{"compound": "orthorhombic CuS", "space_group": "Cmcm, No. 63", "method": "r2SCAN meta-GGA", "unit cell volume (24 atoms) [Å³]": 401.8}